DFT results

According to HSE06, the InMgAg2F7 weberite(013) surface (top layer 3 F, then Ag3In, from the bulk band edges) has a surface electron affinity of 4.02 eV.
According to r2SCAN, GaSr2BaO4F [I4/mcm] has a G of 58.4 GPa, a Young's modulus E of 146 GPa, a transverse contraction ratio of 0.25, a D_calc of 5.67 g/cm^3, a bulk modulus −V(∂P/∂V) of 95.8 GPa and a universal elastic anisotropy (AU) of 0.06.
According to r2SCAN, Zn2MgO3 [Immm] has an electron effective mass mn* (density of states) of 0.27 m_0, a CB effective density of states at 300 K of 3.5e+18 cm^-3, an effective mass of holes of 1.3 m_0, a hole DOS effective mass of 3.8 m_0, a NV (300 K) of 1.9e+20 cm^-3 and an energy offset between the first and second valence bands of 0.15 eV.
According to r2SCAN+U, InVO5P [P-1] has an RMS atomic displacement (In, a axis, 298 K) of 0.072 Å, an rms vibrational amplitude of In in the b direction at 298 K of 0.067 Å, an In c-axis RMS displacement at 298 K of 0.087 Å, an RMS atomic displacement (V, a axis, 298 K) of 0.062 Å, an rms vibrational amplitude of V in the b direction at 298 K of 0.061 Å and a V c-axis RMS displacement at 298 K of 0.066 Å.
According to r2SCAN, InNi8Y3 [R3m] has a real dielectric function ε1(633 nm) of -4.6 and an ε2 at 633 nm of 21.
At the r2SCAN+rVV10 shifted to the HSE06 gap level, C16H8Cl2Cu2N4O2 [P-1] shows a photon energy hν at the 10 per micron onset of direct absorption of 1.02 eV.
At the HSE06 with spin–orbit coupling level, Ba2GaSnP [P21/m] shows a σ/τ (undoped, best-conducting axis, 300 K) of 0.057 ×10¹⁸ per Ω m s, a σ/τ (undoped, best-conducting axis, 600 K) of 1.6 ×10¹⁸ per Ω m s, a σ/τ (undoped, best-conducting axis, 900 K) of 6.0 ×10¹⁸ per Ω m s, an undoped σ/τ along the second-best conducting axis at 300 K of 0.017 ×10¹⁸ per Ω m s, an undoped σ/τ along the second-best conducting axis at 600 K of 0.44 ×10¹⁸ per Ω m s and an undoped σ/τ along the second-best conducting axis at 900 K of 1.5 ×10¹⁸ per Ω m s.
According to r2SCAN+U, CoZnLa2O6 [R-3] has an energy above the convex hull of 0.0 meV atom⁻¹ and a D_calc of 7.13 g/cm^3.
According to r2SCAN, PdScGe [P-62m] has a B0 of 132 GPa.
At the r2SCAN+U level, PdMnLi4O6 [C2] shows an average Bader volume of Li of 2.9 Å3, an average Bader volume of Mn of 6.5 Å3, an average Bader volume of Pd of 10.6 Å3 and an average Bader volume of O of 12.5 Å3.
According to r2SCAN with HSE06 band edges, substitutional Si on the Al site in Al2Se3 [Cc] (site 4a at 0.16 0.4 0.49, in the growth that favours it most) has a defect formation energy ΔHD,q (q = +1, EF = EV) of -0.29 eV, a defect formation energy ΔHD,q (q = 0, EF = EV) of 1.52 eV and a defect formation energy ΔHD,q (q = -1, EF = EV) of 3.07 eV.
At the r2SCAN with HSE06 band edges level, substitutional Mg on the In site in In2Ba3O6 [I4/mmm] (in the growth that favours it most) shows a defect formation energy ΔHD,q (q = +1, EF = EV) of 1.01 eV.
At the r2SCAN with spin–orbit coupling level, Ir3Mn [Pmmn] shows a magnetic anisotropy energy density of 11.4 MJ/m³ and a magnetocrystalline anisotropy energy of 4.0 meV per magnetic atom.
According to r2SCAN, OsK3S4 [I4/mmm] has a magnetic moment of 0.15 Bohr magnetons per atom.
According to r2SCAN, GaAsO3 [Pcca] has an energy above the convex hull of 128 meV atom⁻¹, a cohesive energy of 4.39 eV atom⁻¹ and a D_calc of 5.06 g/cm^3.
According to r2SCAN+rVV10, In4Te3 [Pnnm] has a pressure derivative of the highest mode frequency of 5.3 cm-1/GPa, a −d ln ω_max/d ln V of 0.76, a smallest Gruneisen parameter of phonon modes at 50 cm-1 and above of 0.0 and a bulk modulus B of 30 GPa.